Calculated properties

According to HSE06, with a core hole, Ca6La6ScGa6Al6Hf6SbO48 (P1) has a maximum O 1s XPS binding-energy difference ΔBE between sites (HSE06) of 1.35 eV.